## KNdTe2 (space group R-3m)
r²SCAN + spin-orbit coupling results
undoped Seebeck coefficient (600 K): -34 μV/K
undoped Seebeck coefficient (900 K): -118 μV/K

## NbNiB2 (space group Pnma)
r²SCAN + spin-orbit coupling results
remark: The undoped crystal's own electrons and holes change the coefficient by 10 μV/K or more up to 10²¹ per cm³ at 300 K, up to 10²¹ at 600 K and up to 10²¹ at 900 K, and the second set's often at heavier doping and lower temperature too. Those values, of which some even have their sign reversed, hang on the overlap, and on giving electrons and holes the same relaxation time. r2SCAN can close a real gap
undoped Seebeck coefficient (a, 900 K): -13 μV/K
undoped Seebeck coefficient (b, 300 K): -1 μV/K

## SrAg2GeSe2S2 (space group C2)
HSE06 + spin-orbit coupling results
undoped Seebeck coefficient (best conducting, 600 K): -261 μV/K
undoped Seebeck coefficient (best conducting, 900 K): -150 μV/K
undoped Seebeck coefficient (second, 600 K): -47 μV/K
undoped Seebeck coefficient (second, 900 K): 6 μV/K
undoped Seebeck coefficient (third, 600 K): -377 μV/K
undoped Seebeck coefficient (third, 900 K): -272 μV/K

## In3AsSe3 (space group Cm)
HSE06 + spin-orbit coupling results
undoped Seebeck coefficient (600 K): -531 μV/K
undoped Seebeck coefficient (900 K): -363 μV/K

## TeSe (space group P1)
HSE06 + spin-orbit coupling results
undoped Seebeck coefficient (best conducting, 900 K): 163 μV/K
undoped Seebeck coefficient (second, 600 K): -92 μV/K
undoped Seebeck coefficient (third, 600 K): -160 μV/K

## Bi3ScS6 (space group R-3)
HSE06 + spin-orbit coupling results
undoped Seebeck coefficient (a, 900 K): 11 μV/K
undoped Seebeck coefficient (c, 900 K): 268 μV/K

## Sr3In2P4 (space group Pnnm)
r²SCAN + spin-orbit coupling results
remark: The undoped crystal's own electrons and holes change the coefficient by 10 μV/K or more up to 10¹⁸ per cm³ at 900 K, and the second set's often at heavier doping and lower temperature too. Those values hang on the gap, and on giving electrons and holes the same relaxation time. r2SCAN usually makes a gap too narrow. HSE06 gives these bands a gap of 1.33 eV
undoped Seebeck coefficient (a, 600 K): -418 μV/K
undoped Seebeck coefficient (a, 900 K): -95 μV/K
undoped Seebeck coefficient (c, 600 K): -376 μV/K
undoped Seebeck coefficient (c, 900 K): -335 μV/K

## Ca2HfZrN4 (space group P2/m)
HSE06 + spin-orbit coupling results
undoped Seebeck coefficient (best conducting, 900 K): -212 μV/K
undoped Seebeck coefficient (second, 900 K): -198 μV/K
undoped Seebeck coefficient (third, 900 K): -498 μV/K